{"compound": "Lu5Ni19B6", "space_group": "P6/mmm, no. 191", "method": "r²SCAN", "DOS at the Fermi level [per eV per atom]": 0.47}
{"compound": "LiPaZrS4", "space_group": "Imma, no. 74", "method": "r²SCAN", "DOS at the Fermi level [per eV per atom]": 0.46}
{"compound": "Ag13Ga5", "space_group": "Pm, no. 6", "method": "r²SCAN", "DOS at the Fermi level [per eV per atom]": 0.23}
{"compound": "C54 titanium disilicide", "space_group": "Fddd, no. 70", "method": "r²SCAN", "DOS at the Fermi level [per eV per atom]": 0.35}
{"compound": "TaRh2Pd", "space_group": "P4/mmm, no. 123", "method": "r²SCAN", "DOS at the Fermi level [per eV per atom]": 0.80}
{"compound": "Co3Ni12Ir", "space_group": "P4/mmm, no. 123", "method": "r²SCAN", "DOS at the Fermi level [per eV per atom]": 1.08}
{"compound": "BaNi2Ga2", "space_group": "Fddd, no. 70", "method": "r²SCAN", "DOS at the Fermi level [per eV per atom]": 0.61}
{"compound": "Hf2FeP", "space_group": "P21/m", "method": "r²SCAN", "DOS at the Fermi level [per eV per atom]": 0.40}
{"compound": "GdPaRh2", "space_group": "P2_1/m, no. 11", "method": "r²SCAN", "DOS at the Fermi level [per eV per atom]": 0.63}
{"compound": "MgAu2Al", "space_group": "P4/mmm, no. 123", "method": "r²SCAN", "DOS at the Fermi level [per eV per atom]": 0.24}
{"compound": "KNiAs", "space_group": "C2/m, no. 12", "method": "r2SCAN+rVV10", "DOS at the Fermi level [per eV per atom]": 0.54}
{"compound": "Sc5Ta", "space_group": "Amm2", "method": "r²SCAN", "DOS at the Fermi level [per eV per atom]": 0.99}
{"compound": "Sc3RhGaAl2Sn2", "space_group": "Amm2", "method": "r²SCAN", "DOS at the Fermi level [per eV per atom]": 0.30}
{"compound": "Y5Co4", "space_group": "C2/m, no. 12", "method": "r²SCAN", "DOS at the Fermi level [per eV per atom]": 0.55}
{"compound": "Sc5SiTe5", "space_group": "C2/m, no. 12", "method": "r2SCAN+rVV10", "DOS at the Fermi level [per eV per atom]": 0.27}
{"compound": "CaNi2Si3", "space_group": "Cmcm, no. 63", "method": "r²SCAN", "DOS at the Fermi level [per eV per atom]": 0.22}
{"compound": "La2MgIr5B2", "space_group": "P4/mbm, no. 127", "method": "r²SCAN", "DOS at the Fermi level [per eV per atom]": 0.31}
{"compound": "PtCuAu3", "space_group": "C2/c", "method": "r²SCAN", "DOS at the Fermi level [per eV per atom]": 0.32}
{"compound": "SmMg2Cu9", "space_group": "P6_3/mmc, no. 194", "method": "r²SCAN", "DOS at the Fermi level [per eV per atom]": 0.37}
{"compound": "Y4SnAsSe2", "space_group": "P2/m, no. 10", "method": "r2SCAN+rVV10", "DOS at the Fermi level [per eV per atom]": 0.24}
{"compound": "VCo2B4", "space_group": "Immm, no. 71", "method": "r²SCAN", "DOS at the Fermi level [per eV per atom]": 0.30}
{"compound": "Y3Cu4Al7", "space_group": "C2/m", "method": "r²SCAN", "DOS at the Fermi level [per eV per atom]": 0.36}
{"compound": "Mo5P4", "space_group": "I4/m, no. 87", "method": "r²SCAN", "DOS at the Fermi level [per eV per atom]": 0.36}
{"compound": "calcium ruthenium trioxide", "space_group": "Pnma, no. 62", "method": "r²SCAN", "DOS at the Fermi level [per eV per atom]": 0.37}
{"compound": "TlCu2MnS4", "space_group": "I-42m, no. 121", "method": "r²SCAN", "DOS at the Fermi level [per eV per atom]": 0.37}
{"compound": "La2RhGe", "space_group": "Amm2", "method": "r²SCAN", "DOS at the Fermi level [per eV per atom]": 0.91}
{"compound": "NiGeP", "space_group": "Pmn2_1, no. 31", "method": "r²SCAN", "DOS at the Fermi level [per eV per atom]": 0.15}
{"compound": "AuTa2S4", "space_group": "Imm2, no. 44", "method": "r²SCAN", "DOS at the Fermi level [per eV per atom]": 0.46}
{"compound": "ScZr2Co2", "space_group": "P4/mbm, no. 127", "method": "r²SCAN", "DOS at the Fermi level [per eV per atom]": 0.92}
{"compound": "Zn4As2P", "space_group": "Fd-3m, no. 227", "method": "r²SCAN", "DOS at the Fermi level [per eV per atom]": 0.35}
{"compound": "Sc3CoPd", "space_group": "Fmmm, no. 69", "method": "r²SCAN", "DOS at the Fermi level [per eV per atom]": 0.45}
{"compound": "LiMgPdSn-type VCoRuSi", "method": "r²SCAN", "DOS at the Fermi level [per eV per atom]": 0.31}